DFT results

Crystal & Space group & Theory & Result \\
\hline
RbTl2TaO4 & Cm & PBEsol & unit cell volume 349.2 Å³; number of atoms in the cell 16 \\
ScGaN$_{2}$ & C2/m, monoclinic & PBEsol & unit-cell volume 250.0 Å³; number of formula units Z 6 \\